First-principles data

Q: What does LDA give for CuCr2S4 in P2/m (remark: doubtful: differences from other cells or methods may come from unequal k-meshes, smearings or other settings)?
A: The spin polarisation near the Fermi level is 83.48 %.